CaC2O2N2 (R3c, rhombohedral); DFT-r2SCAN; electron Frohlich coupling 7.87; hole Frohlich coupling 8.32; mean longitudinal polar phonon 44 meV
Ca4LaO(BO3)3 (Cm, monoclinic); DFT-r2SCAN; electron Frohlich coupling 3.36; electron polaron binding 204 meV; hole Frohlich coupling 5.85; mean longitudinal polar phonon 57 meV
SbO(AsO4) (C2/c); DFT-r2SCAN; electron Frohlich coupling 1.73; electron polaron binding 115 meV; electron polaron mass 0.61 m_e; mean longitudinal polar phonon 65 meV
HfSnSe3 (Pnma, orthorhombic); r2SCAN+rVV10 and r2SCAN; electron Frohlich coupling 1.75; electron polaron binding 34 meV; electron polaron mass 1.1 m_e; hole Frohlich coupling 1.32; hole polaron binding 26 meV; hole polaron mass 0.72 m_e
As2Se3 (Pnma, orthorhombic); r2SCAN+rVV10 and r2SCAN; electron Frohlich coupling 1.13; electron polaron binding 17 meV; mean longitudinal polar phonon 16 meV
CuGaSiSe4 (I-4); DFT-r2SCAN; electron Frohlich coupling 0.327; electron polaron binding 10 meV; electron polaron mass 0.24 m_e; mean longitudinal polar phonon 31 meV
Na3Th(PO4)(P2O7) (P-1, triclinic); DFT-r2SCAN; electron Frohlich coupling 44.8; mean longitudinal polar phonon 51 meV
SrAl2Si2O8 (P-3c1, trigonal); DFT-r2SCAN; electron Frohlich coupling 2.81; electron polaron binding 169 meV; electron polaron mass 0.85 m_e; hole Frohlich coupling 6.92; mean longitudinal polar phonon 58 meV
BaMgAsF (P4/nmm, tetragonal); DFT-r2SCAN; electron Frohlich coupling 1.75; electron polaron binding 49 meV; electron polaron mass 0.64 m_e; mean longitudinal polar phonon 27 meV
chalcopyrite BeGeAs2; DFT-r2SCAN; electron Frohlich coupling 0.091; electron polaron binding 3.3 meV; hole Frohlich coupling 0.092; hole polaron binding 3.4 meV; hole polaron mass 0.30 m_e
Cu2InGaSe4 (I-4); DFT-r2SCAN; electron Frohlich coupling 0.099; electron polaron binding 2.6 meV; electron polaron mass 0.052 m_e; hole Frohlich coupling 0.344; hole polaron binding 9.2 meV; mean longitudinal polar phonon 27 meV
LaBiO3 (C2/c, monoclinic); DFT-r2SCAN; electron Frohlich coupling 3.09; electron polaron binding 130 meV; electron polaron mass 1.3 m_e; mean longitudinal polar phonon 40 meV